Computed values

We ran G0W0@HSE06 with spin-orbit coupling on InSbTe (space group R3̄m) (start: HSE06) and found that its energy margin of the class assignment at the G0W0 level is 0.27 eV and its E_inv (G0W0, negative for inverted bands) is 0.27 eV.
When InSn2Sb (space group Pmmn) (start: r²SCAN) is calculated with G0W0's levels and their symmetry (from r²SCAN, with HSE06's spin-orbit coupling), the energy margin of the class assignment at the G0W0 level is 0.52 eV and the E_inv (G0W0, negative for inverted bands) is -0.52 eV.